Computed values

- IrNiAg3Ru2 (Cm): r2SCAN total magnetic moment per atom 0.5 Bohr magnetons per atom
- Ho3ONSe2 (C2/m): r2SCAN shifted to the HSE06 gap (remark: 4f levels left out) optical absorption edge at 1 μm⁻¹ (direct transitions only) 3.30 eV, calculated absorption onset energy minus bandgap 0.31 eV, optical absorption edge at 10 μm⁻¹ (direct transitions only) 3.67 eV, α at 589 nm (direct transitions only) 0.00 per μm, ideal solar conversion efficiency of a 0.5 micron thick PV cell without phonon-assisted absorption 2.4 %
- amorphous aluminum boron oxide (Al0.6B0.4O1.5): r2SCAN+rVV10 (remark: a learned potential made the glass) harmonic specific heat at 100 K 0.255 J/g·K, harmonic specific heat at 150 K 0.427 J/g·K, harmonic specific heat at 200 K 0.581 J/g·K, harmonic specific heat at 250 K 0.711 J/g·K, harmonic specific heat at 300 K 0.820 J/g·K, harmonic specific heat at 400 K 0.981 J/g·K
- Bi2CuIrO8 (Cmmm), at 600 K: r2SCAN upper cut-off frequency enclosing 50% of the integrated spectral thermal conductivity κ(ω) 59 cm^-1, upper cut-off frequency enclosing 90% of the integrated spectral thermal conductivity κ(ω) 164 cm^-1
- Sr2CuF6 (Cmce): r2SCAN E_hull 2 meV atom⁻¹, E_coh per atom 4.87 eV/atom, crystal density 4.37 g/cc; vs measured: Sr2CuF6 (P-4b2): density = 4.36 g/cm³ (X-ray density, X-ray powder diffraction)
- VCoB (Cmcm): r2SCAN ω_p 4.29 eV, root-mean-square Fermi velocity 3.28 ×10⁵ m/s, λ × ρ_0 9.74 ×10⁻¹⁶ Ω m², ω_p,min 3.59 eV, largest intraband plasma frequency 4.64 eV, ρ × λ (best axis) 8.38 ×10⁻¹⁶ Ω m²
- Bi3(TeO6)(BO3) (P6_3), r2SCAN-optimized structure: HISS calculated bandgap 4.6 eV
- In3AlAs4 (Pm): revPBE0 calculated bandgap 1.5 eV
- Zn5SeS4 (I-4m2), S-site vacancy, Wyckoff position 4f (0, 0.5, 0.65): r2SCAN with HSE06 band edges number of unpaired electrons (q = +2) 0.00, number of unpaired electrons (q = 0) 0.00, number of unpaired electrons (q = -1) 1, number of unpaired electrons (q = -2) 0.00
- C8H8N2OS (P-1): r2SCAN+rVV10 magnitude of the S quadrupole coupling constant 36.5 MHz, maximum sulfur nuclear quadrupole resonance (NQR) frequency 18.7 MHz
- hexagonal GST-124: r2SCAN + SOC (remark: The undoped crystal's own electrons and holes change the coefficient by 10 μV/K or more up to 10¹⁸ per cm³ at 300 K, up to 10¹⁹ at 600 K and up to 10²⁰ at 900 K, and the second set's often at heavier doping and lower temperature too. Those values hang on the gap, and on giving electrons and holes the same relaxation time. r2SCAN usually makes a gap too narrow. HSE06 gives these bands a gap of 0.21 eV) ratio of electrical conductivity to relaxation time at 300 K without doping 0.24 ×10¹⁸ per Ω m s, ratio of electrical conductivity to relaxation time at 600 K without doping 1.3 ×10¹⁸ per Ω m s, ratio of electrical conductivity to relaxation time at 900 K without doping 4.0 ×10¹⁸ per Ω m s
- AgCuAl2O4 (P-6m2): r2SCAN powder SHG coefficient 1.40 pm/V, largest nonlinear optical coefficient d with fundamental and second harmonic polarised in the same direction 2.02 pm/V, Miller δ 0.018 pm/V